First-principles data

Q: What does r²SCAN give for a zinc interstitial in cubic K2Zn3Sn2Sb6 (No. 217)?
A: The net cell magnetic moment change ΔM for one added Zn atom is 0.00 μ_B.